Simulation summary

At the GGA-PBEsol level, TlIn₂WO₃F₃ (#146) shows a cell volume (hexagonal axes) of 520.2 Å³ and a number of atoms in the cell of 30. According to r²SCAN, BiThUN₂ (bismuth thorium uranium nitride) (#129) has a cell volume V (Z = 2) of 215.0 Å³. At the MACE-MPA-0 (machine-learned potential) level, LaMn₂B₂ (lanthanum manganese boride) (#69) (remark: doubtful: it relaxed to a cell whose proportions differ from the given one's by over 8%) shows a unit-cell volume (Z = 4) of 281.0 Å³. According to r²SCAN, MgHf₄N₅ (magnesium hafnium nitride) (#87) has a unit cell volume of 226.8 Å³ and a number of atoms in the cell of 20. According to r²SCAN, Ba₂PtAuC₈ (barium platinum gold carbide) (#187) has a unit cell volume (12 atoms) of 198.0 Å³. According to CHGNet 0.3.0 (machine-learned potential), Li₃Fe₃TeO₈ (#166) has a unit cell volume (hexagonal axes) of 490.7 Å³, a number of formula units Z of 3 and a volume per atom of 10.90 Å³. According to r²SCAN, NpB₂C (#166) has a volume of the unit cell (hexagonal axes) of 409.3 Å³ and a number of atoms in the cell of 36. At the GFN1-xTB (tight binding) level, GaAl4As5 (Imm2) shows a unit cell volume of 442.7 Å³ and a number of formula units Z of 2. At the r²SCAN level, Cu₅Au₆Al intermetallic (#10) shows a unit cell volume (Z = 1) of 176.6 Å³ and a volume per atom of 14.72 Å³. According to WC, Mg₃SeS₂ (#63) has a unit-cell volume of 453.1 Å³ and a number of formula units Z of 4. According to LDA, zinc-blende magnesium oxide has a volume of the conventional unit cell of 92.48 Å³ and a number of atoms in the cell of 8. At the GGA-PBEsol level, Hf₂NbMo₃ intermetallic (#166) shows a unit cell volume (hexagonal axes) of 323.0 Å³, a number of atoms in the cell of 18 and a volume per atom of 17.95 Å³. At the LDA level, AlGaS2Se (Cm) shows a cell volume of 214.4 Å³ and a number of atoms in the cell of 10. According to PET-OMat-S (machine-learned potential), Zn₂InNO₂ (#36) has a volume of the unit cell (24 atoms) of 327.2 Å³. At the GGA-PBEsol level, GaVSe₄ (gallium vanadium selenide) (#65) shows a volume of the conventional unit cell of 258.1 Å³ and a number of atoms in the cell of 12. According to MACE-MPA-0 (machine-learned potential), FeCo₅ intermetallic (#123) has a unit cell volume (Z = 1) of 66.85 Å³.